{"formula": "AlMgCa", "sg": "Pmmn", "xc": "DFT (r2SCAN)", "unscreened Drude plasma frequency ħω_p [eV]": 4.18, "smallest principal Drude plasma energy ħω_p [eV]": 1.64, "first (lowest) plasmon energy [eV]": 11.34, "plasmonic FOM (−Re ε/Im ε) at 633 nm": 1.0, "solar-weighted absorptance of an optically thick sample [%]": 34, "daylight transmittance of a 10 nm film [%]": 33}
{"formula": "Al2In2N3P", "sg": "Pmm2", "xc": "PET-OMAD-S (machine-learned potential)", "formation energy per atom [eV per atom]": -0.49}
{"formula": "C5H7ClN2O3S", "sg": "P21/c", "xc": "r2SCAN+rVV10", "dNN(H–N) [Å]": 1.02, "dNN(C–H) [Å]": 1.08, "dNN(C–N) [Å]": 1.33, "nearest-neighbour spacing d(C–C) [Å]": 1.39, "dNN(O–S) [Å]": 1.45, "dNN(C–Cl) [Å]": 1.72}
{"formula": "Ag2La2O2TeSe", "sg": "P4mm", "case": "T/K = 300", "xc": "DFT (r2SCAN)", "percentage ratio of third-order to harmonic forces under classical thermal sampling": 18, "four-phonon percentage of the total scattering rate of heat-carrying phonons": 14, "percentage of κ_lat carried by phonon coherences": 12}
{"formula": "Ti7Mn8Al", "sg": "Pm-3m", "xc": "DFT (r2SCAN)", "formation energy per atom [eV per atom]": -0.16}
{"formula": "Fe2Pd", "sg": "Fd-3m", "case": "(211) surface", "xc": "DFT (r2SCAN)", "E_vac − EF [eV]": 4.27}
{"formula": "Pt2RbS3", "sg": "R-3m", "case": "T/K = 300", "xc": "DFT (r2SCAN)", "upper cut-off frequency enclosing 50% of the integrated spectral thermal conductivity κ(ω) [cm-1]": 48, "upper cut-off frequency enclosing 90% of the integrated spectral thermal conductivity κ(ω) [cm-1]": 170}
{"formula": "Ag2Au3Zn3", "sg": "P4mm", "xc": "DFT (PBEsol)", "net magnetic moment μ [μB per atom]": 0.00}
{"formula": "GaPd9Mn2", "sg": "P4/mmm", "xc": "DFT (r2SCAN)", "density of states at the Fermi energy [per eV per atom]": 0.77}
{"formula": "Mn3S2Se", "sg": "P63mc", "xc": "r2SCAN+SOC", "largest local magnetic moment (spin contribution) [μ_B]": 4.492, "maximum magnitude of the site-projected orbital moment [μ_B]": 0.005}
{"formula": "Ti2Nd2O5S2", "sg": "I4/mmm", "case": "T/K = 300", "xc": "DFT (r2SCAN)", "upper cut-off frequency enclosing 50% of the integrated spectral thermal conductivity κ(ω) [cm-1]": 79, "upper cut-off frequency enclosing 90% of the integrated spectral thermal conductivity κ(ω) [cm-1]": 309}
{"formula": "Ag2Sr3Br8", "sg": "C2/m", "xc": "r2SCAN+rVV10", "electron DOS effective mass [m₀]": 0.47, "effective density of states for electrons at T = 300 K [cm^-3]": 8.2e+18, "energy separation to the next conduction band [eV]": 1.52, "mh [m₀]": 2.6, "hole DOS effective mass [m₀]": 3.4, "valence band effective density of states Nv at 300 K [cm^-3]": 1.5e+20}
{"formula": "GaRuHf", "sg": "P-62m", "xc": "DFT (r2SCAN)", "EFG tensor eigenvalue Vzz for Hf [×10²¹ V/m²]": 9.19, "EFG asymmetry (Hf)": 0.44, "size of the Hf NMR quadrupolar coupling CQ [MHz]": 749, "highest ν_NQR(Hf) [MHz]": 157, "EFG tensor eigenvalue Vzz for Ru [×10²¹ V/m²]": 7.55, "EFG asymmetry (Ru)": 0.07}
{"formula": "In2S3", "sg": "R-3c", "expt.": "In2S3 (I41/amd): band gap = 2.1 eV", "xc": "WC", "calculated band-gap energy [eV]": 0.32}
{"formula": "TcGe", "sg": "P213", "xc": "DFT (r2SCAN)", "volumetric mass density [g cm⁻³]": 9.76, "energy relative to competing phases [meV atom⁻¹]": 14, "cohesive energy (E_coh) [eV per atom]": 5.23, "N(EF) [per eV per atom]": 0.76}
{"formula": "fluorite-type lutetium dihydride", "sg": "Fm-3m", "case": "under +1.5% shear between [001] and [110]", "xc": "PET-OMat-S (machine-learned potential)", "lowest optical-branch frequency at the BZ center (negative for an imaginary mode) [cm-1]": 962.9}
{"formula": "ZnSnF6 (01-12)/Ba3SiO5 (110) interface", "xc": "r2SCAN+rVV10", "W_sep [J/m²]": 1.59, "shortest interfacial contact distance [Å]": 1.88, "dipole potential step across the interface [eV]": 3.33}
{"formula": "VNiO4(001) slab", "sg": "C2/m", "case": "12.0 Å slab", "xc": "DFT (PBEsol)", "net magnetic moment μ [μB per atom]": 0.09}
{"formula": "RuScBa2O6", "sg": "Fm-3m", "xc": "DFT (r2SCAN)", "electron occupation of the 2p subshell per oxygen atom": 5.1, "mean energy of the filled oxygen 2p states measured from the valence band edge [eV]": -2.67}
{"formula": "La4AsPBr4", "sg": "C2/m", "xc": "vdW-DF3-opt1", "average DOS within approximately ±0.2 eV of the Fermi level [states/eV per atom]": 0.333}
{"formula": "AgS3Br", "sg": "P-1", "xc": "hybrid DFT (HSE06)", "calculated smallest direct band-gap energy Eg,dir [eV]": 2.92, "calculated band-gap energy (incl. SOC) [eV]": 2.44}
{"formula": "NiMn(BO3)2", "sg": "R-3", "case": "temperature: 300", "xc": "r2SCAN+U", "four-phonon scattering fraction for heat-carrying modes at 300 K from the Boltzmann transport equation with r2SCAN+U [%]": 3.0, "phonon mean free path at 50% cumulative lattice thermal conductivity at 300 K (BTE, r2SCAN+U) [nm]": 60.7}
{"formula": "Ag4Br3Cl2", "sg": "C2/c", "xc": "r2SCAN+rVV10", "PDOS(EF) of silver 4d orbitals per eV per atom of Ag": 0.69, "PDOS(EF) of bromine 4p orbitals per eV per atom of Br": 0.96, "PDOS(EF) of chlorine 3p orbitals per eV per atom of Cl": 0.64}
{"formula": "PuUK2N4", "sg": "P2/m", "xc": "DFT (r2SCAN)", "energy above the convex hull [meV atom⁻¹]": 0.0, "cohesive energy (E_coh) [eV per atom]": 4.83, "volumetric mass density [g cm⁻³]": 7.46, "formation enthalpy with spin-orbit coupling [eV per atom]": -1.181}
{"formula": "Co7Hf4Ge6", "sg": "Im-3m", "xc": "DFT (r2SCAN)", "mean Hf Bader volume [Å³]": 12.8, "mean Co Bader volume [Å³]": 12.7, "mean Ge Bader volume [Å³]": 16.1}
{"formula": "KNbO3/NaTaO3 heterojunction grown on SrTiO3(001)", "xc": "a dielectric-dependent hybrid with spin–orbit coupling", "remark": "this method failed a lab check: barrier for electrons", "conduction band discontinuity ΔEc (positive if higher in NaTaO3) [eV]": 1.130}
{"formula": "NbNiLaBaO6", "sg": "P1", "xc": "r2SCAN+U", "maximum spin moment within an atomic sphere [μ_B]": 1.71}
{"formula": "fergusonite yttrium niobate", "sg": "C2/c", "xc": "hybrid DFT (HSE06)", "ε_inf": 4.19, "refractive index": 2.05, "birefringence magnitude": 0.100, "normal-incidence reflectivity from ε∞": 0.118, "clamped-ion polarisability [Å³ per formula unit]": 9.09}
{"formula": "wurtz-stannite MgCu2SiS4", "case": "Cu diffusion via vacancies, ion charge: 1, path: the easiest", "xc": "r2SCAN on a learned potential's paths", "migration barrier [eV]": 0.85}
{"formula": "RhKCs2H6", "sg": "Fm-3m", "xc": "DFT (r2SCAN)", "average electron effective mass [m₀]": 0.85}
{"formula": "a-Fe73B15Ti12", "xc": "DFT (r2SCAN)", "remark": "a learned potential made the glass", "cv (harmonic, 100 K) [kJ/(kg K)]": 0.239, "cv (harmonic, 150 K) [kJ/(kg K)]": 0.339, "cv (harmonic, 200 K) [kJ/(kg K)]": 0.396, "cv (harmonic, 250 K) [kJ/(kg K)]": 0.430, "cv (harmonic, 300 K) [kJ/(kg K)]": 0.452, "cv (harmonic, 400 K) [kJ/(kg K)]": 0.477}
{"formula": "K2AcAlSe4", "sg": "P2/m", "xc": "DFT (r2SCAN)", "volumetric mass density [g cm⁻³]": 4.524, "mean distance to the closest neighbouring atom [Å]": 2.903, "unit-cell parameter a [Å]": 7.333, "cell length b [Å]": 4.232, "unit cell dimension c [Å]": 8.053, "conventional-cell β [°]": 107.8}